{"compound": "Ni7Sn8", "space_group": "P2/m", "method": "r2SCAN meta-GGA", "unit cell volume (15 atoms) [Å³]": 255.5, "volume per atom [Å³]": 17.03}
{"compound": "BaTaNbO6", "space_group": "P3c1", "method": "r2SCAN meta-GGA", "volume of the unit cell [Å³]": 281.3, "number of formula units Z": 2}
{"compound": "gray As", "space_group": "R-3m", "method": "optB86b-vdW", "unit cell volume (hexagonal axes) [Å³]": 131.5, "number of atoms in the cell": 6}
{"compound": "BaAg2SiS3Se", "space_group": "Cmm2", "method": "MACE-MPA-0+D3(BJ) (machine-learned potential)", "unit cell volume [Å³]": 733.9, "number of formula units Z": 4}
{"compound": "Sn2PtS3Se3", "space_group": "P3m1", "method": "HSE06+D3", "unit cell volume [Å³]": 208.8, "number of formula units Z": 1, "volume per atom [Å³]": 23.20}
{"compound": "Ga2PSb", "space_group": "C2/m", "method": "MACE-MPA-0 (machine-learned potential)", "cell volume [Å³]": 162.7, "number of atoms in the cell": 8, "volume per atom [Å³]": 20.34}
{"compound": "MgNiGe", "space_group": "Pnma", "method": "r2SCAN meta-GGA", "volume of the unit cell (12 atoms) [Å³]": 179.4, "volume per atom [Å³]": 14.95}
{"compound": "C24H24N2O12", "space_group": "P-1", "method": "r²SCAN+rVV10", "volume of the conventional unit cell (62 atoms) [Å³]": 522.0}